DFT results

Compound & Symmetry & Method & Remark & Result \\
\hline
IrY₆O₁₂ & R3̄ & r2SCAN & without scattering by spins & lattice contribution to the thermal conductivity along a at room temperature (Boltzmann transport, r2SCAN functional) 5.03 W/(m K); component of the lattice thermal conductivity tensor along b at room temperature (DFT-r2SCAN, BTE) 5.03 W/(m K); lattice thermal conductivity along the c axis at room temperature (BTE, r2SCAN) 6.36 W/(m K); average lattice thermal conductivity κ_L at room temperature without isotope scattering (Boltzmann transport equation, r2SCAN) 5.47 W/(m K); lattice thermal conductivity along the most conductive direction at room temperature (BTE, r2SCAN) 6.36 W/(m K) \\
In₂KCsSb₈ & C2 & r2SCAN+rVV10 & - & lattice contribution to the thermal conductivity along a at room temperature (Boltzmann transport, r2SCAN functional) 1.23 W/(m K); component of the lattice thermal conductivity tensor along b at room temperature (DFT-r2SCAN, BTE) 0.69 W/(m K); lattice thermal conductivity along the c axis at room temperature (BTE, r2SCAN) 0.32 W/(m K); cutoff MFP giving half of the total lattice thermal conductivity at room temperature by the BTE with the r2SCAN meta-GGA 16.6 nm; average lattice thermal conductivity κ_L at room temperature without isotope scattering (Boltzmann transport equation, r2SCAN) 0.73 W/(m K); 4ph scattering rate Γ_4ph normalised by the total rate for heat-carrying modes at room temperature (BTE with r2SCAN force constants) 17.0 % \\